Simulation summary

[r²SCAN] molybdenum zinc oxide Mo₂ZnO₄ (P-1): lattice constant a = 2.747 angstrom, unit-cell parameter b = 7.638 angstrom, lattice parameter c = 7.722 angstrom
[r²SCAN] Mg-Zn-Sn compound Mg₂ZnSn (P4/mmm): interband part of Im ε(ω) at a photon energy of 3 eV = 12, interband part of Im ε(ω) at a photon energy of 5 eV = 2.2
[HSE06 on a learned potential's paths] orthorhombic perovskite bismuth indate (Pna2₁), migration of the O vacancy, ion charge: -2, path: the easiest: migration barrier = 0.49 eV
[r2SCAN, for the best-conducting or the mean polarisation] titanium tantalum boride TiTa₃B₄ (Pmm2) (remark: above a zero of ε1 at 2.22 eV that is too damped to count): Epl of the lowest plasmon mode (best-conducting or average polarization) = 22.63 eV
[r2SCAN shifted to the HSE06 gap] eakerite (Ca₂Al₂SnSi₆O₁₈(OH)₂·2H₂O): photon energy at which the direct absorption coefficient reaches 1 μm⁻¹ = 7.12 eV, calculated blueshift of the absorption onset from the bandgap = 0.70 eV, photon energy at which the direct absorption coefficient reaches 10 μm⁻¹ = 7.85 eV, absorption coefficient at 589 nm from direct transitions = 0.00 per μm, limiting efficiency of a 0.5-micrometre-thick solar cell based on the direct absorption spectrum = 0.0 %
[r²SCAN] Zr2TaSiC4 (P3m1), +1.5% biaxial strain in the (11-20) plane: lowest Γ-point phonon frequency excluding acoustic modes (imaginary reported as negative) = 56.33 cm^-1
[r²SCAN] Sc-Ni-Bi compound Sc₅Ni₂Bi (I4/mcm): bulk resistivity times mean free path along the axis where the product is largest = 35.6 ×10⁻¹⁶ Ω m², transport spin polarization = -11 %
[r²SCAN] Ba5Pd2AlO11 (Pnma): net magnetization = 0.039 T, electron spin polarisation at εF = -98 %
[HSE06] lanthanum bismuth oxide La₄Bi₂O₉ (P1), Mg-for-La substitution, Wyckoff position 1a (0, 0, 0) (remark: further charges may be stable): (0/-1) level relative to the valence band maximum = 0.83 eV, (0/-1) level's depth below the conduction band minimum = 2.78 eV
[r²SCAN] Ti-Cu-Zn-Sn compound TiCuZnSn (Pmmm): L* (CIELAB colour) = 75, redness (a*) = -1, color parameter b* = 5, CIE 1976 a,b chroma = 5
[r²SCAN] Ag₂Al₂SSe₃ (C2): volume = 23.7 A^3/atom
[r2SCAN+rVV10] PdMo(NH3)4O4 (I41/amd): E_f = -0.80 eV/atom